Formula	Symmetry	measured	Method	Heat capacity at constant volume (50 K) [J/(mol K)]	Heat capacity at constant volume (100 K) [J/(mol K)]	Heat capacity at constant volume (200 K) [J/(mol K)]	Heat capacity at constant volume (298 K) [J/(mol K)]	Heat capacity at constant volume (600 K) [J/(mol K)]	Heat capacity at constant volume (1000 K) [J/(mol K)]
Na₄FeO₃	Cc	-	r2SCAN+U	32.0	88.0	148.0	171.2	191.2	196.8
Cr3C2	Pnma	heat capacity 98.5 J/(mol K) (298.15 K, low-temperature calorimetry)	r²SCAN	5.0	29.5	71.5	93.5	115.5	121.0
CsLi₂(OH)₃	P2₁/m	-	r²SCAN	31.5	65.7	117.9	148.5	183.6	196.2
MgMnInO4	P4122	-	r2SCAN+U	14.7	46.9	102.9	133.0	161.7	170.1
CdZnSe2	Cm	-	r2SCAN+rVV10	38.4	70.4	90.4	95.2	98.8	99.2
Ag₂CuTaTe₄	P-42m	-	r2SCAN+rVV10	91.2	152.8	185.6	192.8	197.6	199.2
GdScBr₆	C2	-	r2SCAN+rVV10	96.8	152.8	184.8	192.8	197.6	199.2
Ho₆Zn₂₃	Fm-3m	-	r²SCAN	276	536	667	696	716	722